- YSc3Ga4 [P4/mmm]: DFT (r2SCAN) bulk modulus 79 GPa